First-principles data

K3TlFe2Cl9 (Cm)
functional: r2SCAN+U+rVV10
electron density-of-states effective mass: 2.6 m0
Nc at 300 K: 1e+20 per cm³
E(next same-spin CB) − E(lowest CB): 0.09 eV
opposite-spin CB edge relative to the overall CB minimum: 1.94 eV
hole eff. mass: 15 m0
density-of-states mass md* for holes: 7.8 m0

Ca2MnF6 (P42/mnm)
functional: hybrid DFT (HSE06)
size of the largest magnetic moment inside any manganese atomic sphere: 4.30 μB

Hf1 Se3 (P21/m, No. 11), In substituting for Se (site 2 of 3), 1 in 24
functional: optB88-vdW
calculated energy of the lowest unoccupied state relative to the highest occupied state: 0.000 eV

Ga1 S2 (P-1, No. 2)
functional: r2SCAN+rVV10
electron effective mass m* (in-plane): 0.34 m0
electron density-of-states effective mass: 0.58 m0
Nc at 300 K: 1.1e+19 per cm³
energy difference between the first and second conduction bands: 0.89 eV
hole eff. mass: 2.8 m0
effective mass of holes within the layers: 2.4 m0